First-principles data

Q: What does r²SCAN give for rhombohedral Cr4Na3O8 in R3m?
A: The cell volume per atom is 10.8 A^3/atom.

Task: estimate the r²SCAN result for orthorhombic Ca2B3F12Cl in C2221.
Answer: density ρ 2.32 g/cm^3, decomposition energy (negative if stable) 57 meV per atom and cohesive energy of the solid 5.26 eV atom⁻¹

Q: What does r2SCAN+U give for orthorhombic Ni3Ba4O9 in Imm2?
A: The density ρ is 6.34 g/cm^3 and the decomposition energy (negative if stable) is 28 meV per atom.

Q: What does GGA-PBEsol give for ScPb2TaO6 in Amm2?
A: The orientationally averaged effective hole mass (harmonic average) is 0.570 m0, the G_VRH is 53.33 GPa, the Hill-averaged Young's modulus is 139.5 GPa, the ν_VRH is 0.308 and the polycrystalline longitudinal sound velocity is 4.628 km s⁻¹.